Calculated properties

## Ru3Zr3SiP2 (space group P-62m)
r2SCAN meta-GGA results
remark: metallic, and in good metals electrons carry most of the heat
Pugh's ductility index (B/G): 1.99
longitudinal elastic wave velocity (vl): 6.76 km/s
shear sound velocity: 3.71 km/s
mean sound velocity vm: 4.13 km/s
ΘD: 494 K
minimum lattice thermal conductivity: 1.3 W/(m K)

## Sr2PdCu (space group R3m)
r2SCAN+rVV10 results
remark: metallic, and in good metals electrons carry most of the heat
Pugh's ductility index (B/G): 2.45
longitudinal elastic wave velocity (vl): 3.06 km/s
shear sound velocity: 1.58 km/s
mean sound velocity vm: 1.77 km/s
ΘD: 166 K
minimum lattice thermal conductivity: 0.35 W/(m K)

## Cs3Ba2US6 (space group C2/m)
r2SCAN+rVV10 results
Pugh's ductility index (B/G): 1.90
longitudinal elastic wave velocity (vl): 3.54 km/s
shear sound velocity: 1.97 km/s
mean sound velocity vm: 2.19 km/s
ΘD: 202 K
minimum lattice thermal conductivity: 0.40 W/(m K)

## GdFe4Al8 (space group I4/mmm)
r2SCAN meta-GGA results
remark: metallic, and in good metals electrons carry most of the heat
Pugh's ductility index (B/G): 1.32
longitudinal elastic wave velocity (vl): 6.76 km/s
shear sound velocity: 4.14 km/s
mean sound velocity vm: 4.57 km/s
ΘD: 556 K
minimum lattice thermal conductivity: 1.4 W/(m K)

## Co6Mn5Ti (space group Immm)
r2SCAN meta-GGA results
remark: metallic, and in good metals electrons carry most of the heat
Pugh's ductility index (B/G): 1.81
longitudinal elastic wave velocity (vl): 6.52 km/s
shear sound velocity: 3.68 km/s
mean sound velocity vm: 4.09 km/s
ΘD: 535 K
minimum lattice thermal conductivity: 1.5 W/(m K)

## C10H11MnO3 (space group P21/m)
r2SCAN+rVV10 results
Pugh's ductility index (B/G): 1.87
longitudinal elastic wave velocity (vl): 3.55 km/s
shear sound velocity: 1.99 km/s
mean sound velocity vm: 2.21 km/s
ΘD: 312 K
minimum lattice thermal conductivity: 0.94 W/(m K)

## Ir2Hf2Y (space group I4/mmm)
r2SCAN meta-GGA results
remark: metallic, and in good metals electrons carry most of the heat
Pugh's ductility index (B/G): 4.19
longitudinal elastic wave velocity (vl): 3.92 km/s
shear sound velocity: 1.67 km/s
mean sound velocity vm: 1.89 km/s
ΘD: 201 K
minimum lattice thermal conductivity: 0.52 W/(m K)

## Pd5Y2Ge2 (space group P4/mmm)
r2SCAN meta-GGA results
remark: metallic, and in good metals electrons carry most of the heat
Pugh's ductility index (B/G): 2.75
longitudinal elastic wave velocity (vl): 4.67 km/s
shear sound velocity: 2.31 km/s
mean sound velocity vm: 2.59 km/s
ΘD: 296 K
minimum lattice thermal conductivity: 0.76 W/(m K)

## AlGa3Y3 (space group C2/m)
r2SCAN meta-GGA results
remark: metallic, and in good metals electrons carry most of the heat
Pugh's ductility index (B/G): 1.42
longitudinal elastic wave velocity (vl): 5.27 km/s
shear sound velocity: 3.18 km/s
mean sound velocity vm: 3.51 km/s
ΘD: 371 K
minimum lattice thermal conductivity: 0.82 W/(m K)

## InPS4 (space group C2/m)
r2SCAN+rVV10 results
Pugh's ductility index (B/G): 1.80
longitudinal elastic wave velocity (vl): 3.75 km/s
shear sound velocity: 2.12 km/s
mean sound velocity vm: 2.36 km/s
ΘD: 248 K
minimum lattice thermal conductivity: 0.55 W/(m K)

## AlNi8Sc3 (space group R3m)
r2SCAN meta-GGA results
remark: metallic, and in good metals electrons carry most of the heat
Pugh's ductility index (B/G): 2.55
longitudinal elastic wave velocity (vl): 6.06 km/s
shear sound velocity: 3.07 km/s
mean sound velocity vm: 3.45 km/s
ΘD: 436 K
minimum lattice thermal conductivity: 1.2 W/(m K)

## Na3Al(PO4)2 (space group C2/m)
r2SCAN meta-GGA results
Pugh's ductility index (B/G): 1.83
longitudinal elastic wave velocity (vl): 7.24 km/s
shear sound velocity: 4.07 km/s
mean sound velocity vm: 4.53 km/s
ΘD: 611 K
minimum lattice thermal conductivity: 1.8 W/(m K)

## MnFe3Ga (space group P21/m)
r2SCAN meta-GGA results
remark: metallic, and in good metals electrons carry most of the heat
Pugh's ductility index (B/G): 2.32
longitudinal elastic wave velocity (vl): 5.20 km/s
shear sound velocity: 2.72 km/s
mean sound velocity vm: 3.04 km/s
ΘD: 389 K
minimum lattice thermal conductivity: 1.1 W/(m K)

## VSrO3Cl (space group Pnma)
r2SCAN meta-GGA results
Pugh's ductility index (B/G): 2.24
longitudinal elastic wave velocity (vl): 5.10 km/s
shear sound velocity: 2.70 km/s
mean sound velocity vm: 3.02 km/s
ΘD: 361 K
minimum lattice thermal conductivity: 0.94 W/(m K)

## Y2CuN (space group Cmcm)
r2SCAN meta-GGA results
remark: metallic, and in good metals electrons carry most of the heat
Pugh's ductility index (B/G): 2.03
longitudinal elastic wave velocity (vl): 5.27 km/s
shear sound velocity: 2.87 km/s
mean sound velocity vm: 3.20 km/s
ΘD: 364 K
minimum lattice thermal conductivity: 0.89 W/(m K)

## Al5PtFe4 (space group P4/mmm)
r2SCAN meta-GGA results
remark: metallic, and in good metals electrons carry most of the heat
Pugh's ductility index (B/G): 1.53
longitudinal elastic wave velocity (vl): 5.60 km/s
shear sound velocity: 3.31 km/s
mean sound velocity vm: 3.67 km/s
ΘD: 468 K
minimum lattice thermal conductivity: 1.2 W/(m K)

## Pd3AgSe (space group Pa-3)
r2SCAN meta-GGA results
remark: metallic, and in good metals electrons carry most of the heat
Pugh's ductility index (B/G): 5.46
longitudinal elastic wave velocity (vl): 3.90 km/s
shear sound velocity: 1.50 km/s
mean sound velocity vm: 1.70 km/s
ΘD: 199 K
minimum lattice thermal conductivity: 0.59 W/(m K)

## YSeF (space group P21/m)
r2SCAN meta-GGA results
Pugh's ductility index (B/G): 2.46
longitudinal elastic wave velocity (vl): 4.86 km/s
shear sound velocity: 2.49 km/s
mean sound velocity vm: 2.79 km/s
ΘD: 299 K
minimum lattice thermal conductivity: 0.71 W/(m K)

## Pt2BiTe3 (space group P-3m1)
r2SCAN+rVV10 results
remark: metallic, and in good metals electrons carry most of the heat
Pugh's ductility index (B/G): 1.98
longitudinal elastic wave velocity (vl): 3.11 km/s
shear sound velocity: 1.71 km/s
mean sound velocity vm: 1.91 km/s
ΘD: 193 K
minimum lattice thermal conductivity: 0.42 W/(m K)

## RbFe2Se3 (space group Cmcm)
r2SCAN+rVV10 results
Pugh's ductility index (B/G): 1.75
longitudinal elastic wave velocity (vl): 2.93 km/s
shear sound velocity: 1.67 km/s
mean sound velocity vm: 1.86 km/s
ΘD: 187 K
minimum lattice thermal conductivity: 0.40 W/(m K)

## La6SiN4 (space group Cmcm)
r2SCAN meta-GGA results
remark: metallic, and in good metals electrons carry most of the heat
Pugh's ductility index (B/G): 2.02
longitudinal elastic wave velocity (vl): 4.74 km/s
shear sound velocity: 2.59 km/s
mean sound velocity vm: 2.89 km/s
ΘD: 309 K
minimum lattice thermal conductivity: 0.71 W/(m K)

## VZnCsP6O18 (space group P1)
r2SCAN+U results
Pugh's ductility index (B/G): 1.68
longitudinal elastic wave velocity (vl): 4.99 km/s
shear sound velocity: 2.88 km/s
mean sound velocity vm: 3.19 km/s
ΘD: 387 K
minimum lattice thermal conductivity: 0.99 W/(m K)

## Zr5TiZn4 (space group P4/mmm)
r2SCAN meta-GGA results
remark: metallic, and in good metals electrons carry most of the heat
Pugh's ductility index (B/G): 2.61
longitudinal elastic wave velocity (vl): 4.93 km/s
shear sound velocity: 2.48 km/s
mean sound velocity vm: 2.78 km/s
ΘD: 311 K
minimum lattice thermal conductivity: 0.78 W/(m K)

## HfTiNi (space group Cmcm)
r2SCAN meta-GGA results
remark: metallic, and in good metals electrons carry most of the heat
Pugh's ductility index (B/G): 3.29
longitudinal elastic wave velocity (vl): 4.53 km/s
shear sound velocity: 2.11 km/s
mean sound velocity vm: 2.37 km/s
ΘD: 280 K
minimum lattice thermal conductivity: 0.76 W/(m K)